DFT results

NASICON-type Li3Fe2P3O12 | r2SCAN+U | DOS effective mass md* of the conduction band: 19 m_e | effective density of states at the conduction band edge at 300 K: 2.1e+21 cm⁻³ | energy offset of the next same-spin conduction band: 0.01 eV | exchange splitting between the conduction band minima of the two spin channels: 0.38 eV | effective hole mass: 7.6 m_e | density of states effective mass of holes: 8.3 m_e
trigonal Zn2EuP2 (P-3m1) | HSEsol | θ_Debye: 361 K
trigonal GaBaSiH (P3m1) | r2SCAN | in-plane (ab) electron effective mass: 0.28 m_e | electron effective mass along c: 0.97 m_e
monoclinic RuTlNaCl6 (C2) | r2SCAN+rVV10 | absolute value of the nuclear quadrupole coupling constant of ruthenium: 217 MHz | highest zero-field quadrupole resonance frequency of the Ru nuclei: 63.6 MHz
monoclinic Ga3ZnSc3 (C2/m) | r2SCAN | magnetic moment: 0.09 μ_B/atom
tetragonal Al3Ru4Ti (I4/mmm), (101) face, Al termination above Ru, Al, Ru and Al | r2SCAN | work function φ: 4.59 eV
monoclinic Sn3GaAg (C2/m) | r2SCAN | absorption cross section per particle volume (C_abs/V) for a small sphere immersed in water, 400 to 700 nm: 9.5 μm²/μm³ | absorption cross section per particle volume (C_abs/V) for a small sphere immersed in water, 700 to 1350 nm: 2.8 μm²/μm³
Cu2InAlS4 (I-42m), -3% uniaxial strain along [001] | r2SCAN+D3(BJ)-ATM | volume: 19.3 Å³ per atom